r²SCAN+U gives NpMoO4(OH)2 [P-1] an average partial charge on neptunium by Bader partitioning of 2.79 e, an average partial charge on molybdenum by Bader partitioning of 2.70 e, an average partial charge on oxygen by Bader partitioning of -1.12 e and an average partial charge on hydrogen by Bader partitioning of 0.61 e.
r²SCAN+rVV10 gives HfPoS [#156] an electric field gradient Vzz at Hf of -1.45 ×10²¹ V/m², an EFG asymmetry parameter η at the Hf site of 0.00, a modulus of the hafnium nuclear quadrupole coupling e²Qq/h of 118 MHz, a Hf NQR frequency ν_NQR (highest line) of 25.3 MHz, an electric field gradient Vzz at Po of -17.0 ×10²¹ V/m² and an EFG asymmetry parameter η at the Po site of 0.00.